First-principles data

Compound	Space group	Method	Splitting between the top valence band and the next same-spin band [eV]
WHfScO₆	P4₂nm	r2SCAN+U	0.00